Calculations on orthorhombic LiSi₂Sb₃ [Imm2, no. 44] with optB86b-vdW yield a unit cell volume (Z = 2) of 337.2 Å³. Calculations on hexagonal NbMo₃S₈ [P6̄m2, no. 187] with GFN1-xTB (tight binding) (remark: doubtful: it relaxed to a cell whose proportions differ from the given one's by over 8%) yield a unit cell volume of 208.6 Å³ and a number of atoms in the cell of 12. Calculations on tetragonal LaCu₂Ge₂ [I4/mmm, no. 139] with MACE-MPA-0 (machine-learned potential) yield a unit cell volume (Z = 2) of 184.7 Å³. Calculations on rhombohedral CoIrO₂ [R3̄m, no. 166] with r²SCAN+U yield a unit cell volume (hexagonal axes, 12 atoms) of 119.3 Å³. With BLYP, we obtain for tetragonal HfTaAg [P4/nmm, no. 129] a unit cell volume (6 atoms) of 119.3 Å³. With r2SCAN, we obtain for PdAuSb3 [Pm] a unit cell volume of 236.0 Å³, a number of atoms in the cell of 10 and a volume per atom of 23.60 Å³. Calculations on Si-II with RPBE yield a unit cell volume (4 atoms) of 62.07 Å³. With r2SCAN, we obtain for monoclinic Cu₂GeSe₃ [Cc, no. 9] a unit cell volume of 517.1 Å³ and a number of atoms in the cell of 24. Calculations on rhombohedral ZnSi [R3̄m, no. 166] with HSE06 (remark: doubtful: it relaxed to a cell whose proportions differ from the given one's by over 8%) yield a unit cell volume (hexagonal axes) of 180.3 Å³ and a number of atoms in the cell of 12. Calculations on trigonal Mg₂Sc₃Pd₄ [P3̄m1, no. 164] with r2SCAN yield a unit cell volume (9 atoms) of 159.5 Å³. Calculations on monoclinic V₅Mo [C2/m, no. 12] with r2SCAN yield a unit cell volume of 163.5 Å³, a number of atoms in the cell of 12 and a volume per atom of 13.63 Å³. Calculations on Ti4InC2S [P-6m2] with SevenNet-l3i5 (machine-learned potential) yield a unit cell volume of 110.9 Å³ and a number of formula units Z of 1. With r2SCAN, we obtain for tetragonal La₂NiPd₃Al₄ [P4̄m2, no. 115] a unit cell volume (Z = 1) of 192.8 Å³. Calculations on monoclinic SrH₄O₂Cl₂ [C2/m, no. 12] with HSE06 (remark: doubtful: it relaxed to a cell whose proportions differ from the given one's by over 8%) yield a unit cell volume of 338.6 Å³ and a number of atoms in the cell of 18. With r²SCAN+rVV10, we obtain for tetragonal YBiO₄ [I4₁/amd, no. 141] a unit cell volume of 369.6 Å³ and a number of atoms in the cell of 24. Calculations on Td-TaIrTe₄ with PET-MAD-S 1.6+D3(BJ) (machine-learned potential) yield a unit cell volume (Z = 4) of 633.3 Å³. Calculations on SrS4 [P2/m] with MACE-MPA-0 (machine-learned potential) (remark: doubtful) yield a unit cell volume of 129.9 Å³ and a number of formula units Z of 1. With r2SCAN, we obtain for tetragonal PbO₂ [I4/m, no. 87] a unit cell volume (Z = 8) of 426.3 Å³. Calculations on VMnP2 [P-3m1] with r2SCAN yield a unit cell volume of 56.40 Å³ and a number of atoms in the cell of 4. Calculations on Pb2GeSiS8 [C2/m] with MACE-MPA-0 (machine-learned potential) yield a unit cell volume (24 atoms) of 556.2 Å³. Calculations on monoclinic Ag₂HgSnS₃Te [Cm, no. 8] with r2SCAN yield a unit cell volume of 427.3 Å³ and a number of formula units Z of 2. With PET-MAD-S 1.6 (machine-learned potential), we obtain for rock-salt RbH [Fm-3m] a unit cell volume (Z = 4) of 213.6 Å³ and a volume per atom of 26.69 Å³. With r2SCAN, we obtain for hexagonal CaBeP [P6₃/mmc, no. 194] a unit cell volume of 101.9 Å³ and a number of formula units Z of 2. Calculations on trigonal InAl₃P₃As [P3m1, no. 156] with PBEsol yield a unit cell volume of 177.6 Å³ and a number of formula units Z of 1. Calculations on monoclinic Ac₂NiPdO₆ [P2₁/c, no. 14] with r²SCAN+rVV10 yield a unit cell volume (20 atoms) of 251.2 Å³. Calculations on cubic BaZrO₃ with MACE-MPA-0 (machine-learned potential) yield a unit cell volume of 77.12 Å³ and a number of formula units Z of 1. Calculations on orthorhombic CsRbCd₂SbAs [Imm2, no. 44] with r2SCAN yield a unit cell volume of 808.3 Å³ and a number of formula units Z of 4. With EAM (force field), we obtain for orthorhombic CoPd₂ [Cmcm, no. 63] a unit cell volume of 164.4 Å³, a number of atoms in the cell of 12 and a volume per atom of 13.70 Å³. With SevenNet-l3i5 (machine-learned potential), we obtain for rhombohedral SnGe₂Si₂ [R3m, no. 160] a unit cell volume (hexagonal axes, 30 atoms) of 732.6 Å³. Calculations on orthorhombic Mg₂CdTe₃ [Imm2, no. 44] with r²SCAN+rVV10 yield a unit cell volume (12 atoms) of 405.2 Å³. Calculations on monoclinic CaZrSe₃ [P2₁/m, no. 11] with r2SCAN yield a unit cell volume of 2156 Å³, a number of atoms in the cell of 80 and a volume per atom of 26.95 Å³. With r2SCAN, we obtain for rhombohedral Ca₃UO₆ [R3̄, no. 148] a unit cell volume (hexagonal axes, 60 atoms) of 913.8 Å³ and a volume per atom of 15.23 Å³.